Calculated properties

Formula	Space group	Case	Theory	Remark	Result
HgCu₈	I4/mmm	-	MS-B86bl	-	density of states within about 0.2 eV of the Fermi energy 0.302 states/eV per atom
YScO₃	Ibca	Sc_Y, site 8e at 0 0.25 0.04, in the growth that favours it most	r2SCAN with HSE06 band edges	further charges may be stable	formation energy with the Fermi level at midgap 0.03 eV